Calculated properties

A S vacancy defect in Li$_2$SrGeS$_4$ in I$\bar{4}$2m, no. 121 was studied in r2SCAN with HSE06 band edges (remark: further charges may be stable), where its 300 K emission peak width (FWHM) for capture of a CBM electron by the +1 charge state equals 0.55 eV.
Within r2SCAN+rVV10, C18H24N4O8S2 in P-1 is found to have an EFG tensor eigenvalue V$_{zz}$ for S of 1.33 ×10²¹ V/m², an EFG asymmetry parameter η at the S site of 0.17, an unsigned quadrupole coupling constant (QCC) of S of 2.23 MHz and a frequency of the uppermost S NQR line of 1.12 MHz.